compound; symmetry; case; theory; result
Ta2RhSe6; C2/m; -; r2SCAN+rVV10; "unscreened plasma energy of free electrons 2.48 eV; least unscreened plasma energy over polarisations 0.51 eV; lowest plasmon 20.84 eV; sunlight absorbed by an opaque piece 63 %; daylight through a 10 nm film 42 %; width of hyperbolic range 0.51 eV"
chalcopyrite LiGaTe2; I-42d; temperature: 300, grain: 20, mass of: Li, mass: 107.9; Boltzmann equation in r2SCAN+rVV10, with Li's mass set to 107.9; "mean lattice thermal conductivity at 300 K by the Boltzmann equation in r2SCAN, with one element's mass changed 2.67 W/(m K); lattice thermal conductivity in its best direction at 300 K by the Boltzmann equation in r2SCAN, with one element's mass changed 3.01 W/(m K); lattice thermal conductivity in its worst direction at 300 K by the Boltzmann equation in r2SCAN, with one element's mass changed 2.50 W/(m K); ratio of the best direction's lattice thermal conductivity to the worst's at 300 K by the Boltzmann equation in r2SCAN, with one element's mass changed 1.21; mean lattice thermal conductivity with one isotope of each element at 300 K by the Boltzmann equation in r2SCAN, with one element's mass changed 2.73 W/(m K); mean width of the phonons, as a share of their frequency, at 300 K by the Boltzmann equation in r2SCAN, with one element's mass changed 1.55 %"
La4PdSi3; Pmm2; -; r2SCAN; "mean Bader charge (La) 1.26 e; mean Bader charge (Pd) -1.41 e; mean Bader charge (Si) -1.22 e"
Sr2SnS3; C2/c; -; r2SCAN+rVV10; "energy above hull 43 meV/atom; cohesive energy 4.56 eV/atom; density 4.06 g/cm³; formation energy with spin-orbit coupling -1.791 eV/atom"